We ran r2SCAN+U on tetragonal lithium nickel dioxide (LiNiO2) (I4_1/amd) and found that its magnetic moment per formula unit is 1.0 μB.
We ran DFT-PBE on perovskite potassium vanadium trifluoride (Pm-3m) and found that its magnetic moment per formula unit is 0.00 μB.
We ran r2SCAN+rVV10 on monoclinic La8C11N22I2 (C2/m) and found that its magnetic moment per formula unit is 0.00 μB.
We ran DFT-r2SCAN on Ag4CuPd3O8 (C2/m) and found that its magnetic moment per formula unit is 0.47 μB.